Calculated properties

CaZnAsI (space group R-3m) by DFT (LDA) -> unit cell volume (hexagonal axes, 24 atoms) 617.7 Å³
SmPd5Zn2 (space group I4/mmm) by DFT-r2SCAN -> unit cell volume (Z = 2) 254.7 Å³
Ho2SCl2 (space group R-3m) by vdW-DF3-opt2 -> unit cell volume (hexagonal axes, Z = 3) 345.2 Å³
Cr4AlGeC2 (space group P-6m2) by DFT-r2SCAN -> unit cell volume (8 atoms) 90.80 Å³